Calculated properties

We ran r²SCAN with HSE06 band edges on Nb2AlC on AlN(0001) (remark: this method failed its lab check) and found that its electron barrier is 2.03 eV and its hole barrier is 3.58 eV.
When NiAl(001)/GaAs(001) interface with Be substituted for Ga (1.56·10¹⁴ at./cm²) is calculated with HSE06 hybrid DFT (remark: a lone dopant may differ; an idealized interface; the same calculation in r2SCAN failed its lab check on Si and Ge), the electron barrier is 1.14 eV and the hole barrier is 0.21 eV.
When ZrNi₃(101̄1) deposited on GdNbO₄(110) is calculated with r²SCAN+rVV10 with HSE06 band edges (remark: this method failed a lab check: a barrier's change between two metals on one substrate; 4f levels left out), the electron barrier is 1.25 eV and the hole barrier is 3.94 eV.
We ran r²SCAN with HSE06 band edges on the PdSi–Cd₂SeTe(110) interface (remark: this method failed a lab check: a barrier's change between two contacts on one III–V crystal; this method failed a lab check: a barrier's change between two nitrides or other such compounds on Si or Ge) and found that its electron barrier is -0.105 eV and its hole barrier is 1.20 eV.
We ran r²SCAN with HSE06 band edges on Cr3Ga on AlN(10-10) (remark: this method failed its lab check) and found that its electron barrier is 2.75 eV and its hole barrier is 2.85 eV.
When P63/mmc Ru(0001) on Fm-3m Mg2Ge(111) is calculated with r²SCAN+rVV10 with HSE06 band edges (remark: this method failed a lab check: a barrier's change between two metals on one substrate), the electron barrier is -0.08 eV and the hole barrier is 0.50 eV.
We ran r²SCAN+rVV10 with HSE06 band edges on P-31c Ti6O(0001) on I-42d CuBS2(103) (remark: this method failed a lab check: a barrier's change between two metals on one substrate) and found that its electron barrier is 1.45 eV and its hole barrier is 1.28 eV.
When TaP(103) deposited on PrSF(001) is calculated with r²SCAN+rVV10 with HSE06 band edges (remark: this method failed a lab check: a barrier's change between two metals on one substrate; 4f levels left out), the electron barrier is -0.06 eV and the hole barrier is 2.14 eV.